Calculated properties

formula	symmetry	case	functional	remark	result
alpha-HfNBr	-	-	r2SCAN+rVV10	-	avg. on-site spring constant k of Hf 320 N/m; avg. on-site spring constant k of N 281 N/m; avg. on-site spring constant k of Br 79 N/m
HoCo3Cu2	P6/mmm	(10-11) surface, ending in half a plane of Co over Cu	r2SCAN	-	mean tensile surface stress (τ_11 + τ_22)/2 0.6 N/m
Ba2ScSbO6	Fm-3m	Ba vacancy	r2SCAN with HSE06 band edges	further charges may be stable	(-1/-2) thermodynamic transition level above the valence band edge 0.76 eV; (-1/-2) thermodynamic transition level below the conduction band edge 4.59 eV
Y-Ru compound Y2Ru	P-62m	-	r2SCAN	-	L* value 79; colour parameter a* -1; b* -2; CIELAB chroma C* 2
rubidium sodium magnesium hydride Rb2NaMg2H7	I4/mmm	-	r2SCAN	-	electron effective mass m* 0.78 m₀
Ta-Fe-Ru compound Ta4FeRu3	I4/mmm	-	r2SCAN	-	unscreened free-carrier plasma energy ħω_p 4.27 eV; minimum unscreened plasma energy over polarizations 3.65 eV; position of the lowest plasmon resonance 16.45 eV; solar absorptance of an opaque sample 42 %; visible light transmittance of a 10 nm film 18 %; width of the hyperbolic frequency range 0.00 eV
Ti-Ga-Sn compound Ti6GaSn	Pm-3	-	r2SCAN	-	PDOS(E_F) of titanium 3d orbitals per eV per atom of Ti 0.94; PDOS(E_F) of gallium 4s orbitals per eV per atom of Ga 0.015; PDOS(E_F) of gallium 4p orbitals per eV per atom of Ga 0.26; PDOS(E_F) of tin 5s orbitals per eV per atom of Sn 0.018; PDOS(E_F) of tin 5p orbitals per eV per atom of Sn 0.18
Sr6Bi2SbP	P21/c	-	r2SCAN shifted to the HSE06 gap with spin–orbit coupling	-	index of refraction along b at a wavelength of 589 nm 3.53; refractive index at 589 nm normal to the bc plane 3.50; n (E ∥ c, λ = 589 nm) 3.66